DFT results

At the HSE06+BSE level, RuAg2O2F4 in C2/m shows a lowest dipole-allowed exciton energy of 1.157 eV. At the HSE06+BSE level, C10H14O4Pt in P-1 shows a lowest dipole-allowed exciton energy of 2.910 eV. At the HSE06+BSE level, RbMgRhH6 in F-43m shows a lowest dipole-allowed exciton energy of 3.585 eV and a real part of the complex refractive index at 589 nm with excitonic effects of 2.244.